Calculated properties

We ran DFT-r2SCAN on orthorhombic Ho3Ni3Ga in Cmcm and found that its D_calc is 9.57 g/cm³, its energy relative to the most stable decomposition products is 11 meV/atom and its total density of states (TDOS) at EF is 0.70 per eV per atom.
When orthorhombic KSc2F7 in Cmmm is calculated with DFT-r2SCAN, the stabilisation energy of the self-trapped hole relative to the delocalised hole is 1.99 eV and the energy of the self-trapped hole level above the valence band maximum is 4.69 eV.
When trigonal Rb2PdCl6 in P-3m1 is calculated with r²SCAN+rVV10, the Cl EFG Vzz is 27.83 10²¹ V/m², the EFG asymmetry parameter η at Cl is 0.08, the ³⁵Cl NQR frequency is 27.52 MHz and the ³⁵Cl nuclear quadrupole coupling constant is 54.98 MHz.
We ran r²SCAN+D4 on monoclinic Hg2Br in C2/m and found that its DOS effective mass of electrons mde is 0.49 m_e, its minimum interband spacing to the next-higher band over near-edge electron states is 2.04 eV, its effective electron mass mn* in the direction of lowest mass is 0.06 m_e, its effective electron mass mn* in the direction of largest mass is 1.56 m_e, its splitting between the lowest and next conduction bands at the conduction band minimum is 2.15 eV and its hole density-of-states effective mass is 0.70 m_e.